We ran DFT (r2SCAN) on SrPd3AgIn in P-6m2 and found that its E above hull is 32 meV per atom, its cohesive energy of the solid is 3.76 eV per atom, its DOS at the Fermi level is 0.33 per eV per atom, its γ_band is 4.68 mJ/(mol K²) and its ρ_calc is 8.52 g/cm3.
We ran DFT (r2SCAN) on Au12VMg3 in P4/mmm and found that its E above hull is 53 meV per atom, its cohesive energy of the solid is 3.47 eV per atom, its DOS at the Fermi level is 0.42 per eV per atom, its γ_band is 16.0 mJ/(mol K²), its ρ_calc is 14.94 g/cm3 and its formation energy per atom including spin-orbit coupling is -0.299 eV per atom.
When SnLa4Sb2Te in I-4m2 is calculated with r2SCAN+rVV10, the E above hull is 15 meV per atom, the cohesive energy of the solid is 5.04 eV per atom, the DOS at the Fermi level is 0.16 per eV per atom, the γ_band is 3.12 mJ/(mol K²), the ρ_calc is 6.25 g/cm3 and the formation energy per atom including spin-orbit coupling is -1.480 eV per atom.
When Mg2Co5Ge4 in Fmmm is calculated with DFT (r2SCAN), the E above hull is 145 meV per atom, the cohesive energy of the solid is 3.88 eV per atom, the DOS at the Fermi level is 0.44 per eV per atom, the γ_band is 11.4 mJ/(mol K²) and the ρ_calc is 6.49 g/cm3.
When CoAuP in F-43m is calculated with PBEsol+DMFT, the linear specific heat coefficient γ is 27.828 mJ/(mol K²).
We ran DFT (r2SCAN) on RuMgSi in Fmmm and found that its E above hull is 51 meV per atom, its cohesive energy of the solid is 4.69 eV per atom, its DOS at the Fermi level is 0.09 per eV per atom, its γ_band is 0.63 mJ/(mol K²) and its ρ_calc is 5.08 g/cm3.
When Ti2B3 in Cmcm is calculated with DFT (r2SCAN), the S_vib(50 K) is 0.5 J/(mol K), the S_vib(100 K) is 5.0 J/(mol K), the S_vib(200 K) is 28.0 J/(mol K), the S_vib(298 K) is 54.0 J/(mol K), the S_vib(600 K) is 121.0 J/(mol K) and the S_vib(1000 K) is 179.5 J/(mol K).
When TaMnCoIr in Pmmm is calculated with DFT (r2SCAN), the E above hull is 63 meV per atom, the cohesive energy of the solid is 6.14 eV per atom, the DOS at the Fermi level is 0.44 per eV per atom, the γ_band is 4.12 mJ/(mol K²), the ρ_calc is 13.97 g/cm3 and the formation energy per atom including spin-orbit coupling is -0.385 eV per atom.
When InZn2Pd8 in C2/m is calculated with DFT (r2SCAN), the E above hull is 25 meV per atom, the cohesive energy of the solid is 3.89 eV per atom, the DOS at the Fermi level is 0.34 per eV per atom, the γ_band is 8.9 mJ/(mol K²) and the ρ_calc is 11.03 g/cm3.
We ran r2SCAN+U on Rb2Mn(SO4)2·6H2O in P21/c and found that its S_vib(50 K) is 74 J/(mol K), its S_vib(100 K) is 189 J/(mol K), its S_vib(200 K) is 375 J/(mol K), its S_vib(298 K) is 524 J/(mol K), its S_vib(600 K) is 868 J/(mol K) and its S_vib(1000 K) is 1178 J/(mol K).
When In8Pd4Ca in I4/mmm is calculated with DFT (r2SCAN), the E above hull is 71 meV per atom, the cohesive energy of the solid is 3.39 eV per atom, the DOS at the Fermi level is 0.36 per eV per atom, the γ_band is 11.0 mJ/(mol K²) and the ρ_calc is 8.64 g/cm3.
We ran r2SCAN+rVV10 on Cr2PtO8 in C2/m and found that its S_vib(50 K) is 18 J/(mol K), its S_vib(100 K) is 55 J/(mol K), its S_vib(200 K) is 134 J/(mol K), its S_vib(298 K) is 202 J/(mol K), its S_vib(600 K) is 355 J/(mol K) and its S_vib(1000 K) is 485 J/(mol K).
We ran DFT (r2SCAN) on Cr4FeAgSe8 in F-43m and found that its S_vib(50 K) is 46 J/(mol K), its S_vib(100 K) is 154 J/(mol K), its S_vib(200 K) is 339 J/(mol K), its S_vib(298 K) is 465 J/(mol K), its S_vib(600 K) is 701 J/(mol K) and its S_vib(1000 K) is 878 J/(mol K).
We ran DFT (r2SCAN) on Al7Co2Mn2 in C2/m and found that its E above hull is 78 meV per atom, its cohesive energy of the solid is 4.03 eV per atom, its DOS at the Fermi level is 0.25 per eV per atom, its γ_band is 6.5 mJ/(mol K²) and its ρ_calc is 4.61 g/cm3.
When SrCuGa2Si in Imm2 is calculated with DFT (r2SCAN), the E above hull is 41 meV per atom, the cohesive energy of the solid is 3.60 eV per atom, the DOS at the Fermi level is 0.22 per eV per atom, the γ_band is 2.60 mJ/(mol K²) and the ρ_calc is 5.61 g/cm3.
When Mn2Ti2HfH2 in I4/mmm (double counting: fixed, bands: r2scan, kelvin: 600) is calculated with r2SCAN+DMFT at 600 K with a fixed double counting, the magnetic-ion character at the poorer band edge in DMFT, set to 0 if gapless or if a wide band determines the gap is 0.00 % and the electronic heat capacity coefficient by DMFT is 16.1 mJ/(mol K²).